r2SCAN meta-GGA gives hexagonal TcNbSi [P$\bar{6}$2m] a reflectivity at 450 nm of 58 %, a reflectivity at 550 nm of 58 %, a reflectivity at 633 nm of 56 % and a reflectivity at 650 nm of 55 %.